compound, space group, theory, result
trigonal HfW₂Mo₃N₆, "P3̄m1, trigonal", PET-OMAD-S (machine-learned potential), cell volume V (Z = 1) 121.6 Å³
trigonal Ni₂Cu₂Ge, "P3̄m1, trigonal", SevenNet-0 (machine-learned potential), cell volume (Z = 1) 65.09 Å³
normal spinel Mg2SnO4, Fd-3m, DFT (PBEsol), unit cell volume 631.7 Å³; number of atoms in the cell 56; volume per atom 11.28 Å³
tetragonal Ta₇Ru, "I4/mmm, tetragonal", vdW-DF2, unit-cell volume (16 atoms) 298.1 Å³